the triclinic lutetium vanadium oxide LuV₂O₆ (100) surface (P-1) (terminated by O over O and V) was studied in r²SCAN+U, where its surface energy γ equals 0.81 J/m2.
Within r²SCAN, the rhombohedral indium fluoride InF₃ (01-12) surface (R-3c) (terminated by a half layer of F over F and In) is found to have a surface energy γ of 0.78 J/m2.